DFT results

We ran r2SCAN+rVV10 on As2SeS2 (Cmc21) and found that its volume of the unit cell is 527.8 Å³ and its number of formula units Z is 4. When BiSbSn2Te5 (P1) is calculated with PET-OMat-S (machine-learned potential), the volume of the unit cell is 321.4 Å³ and the number of formula units Z is 1.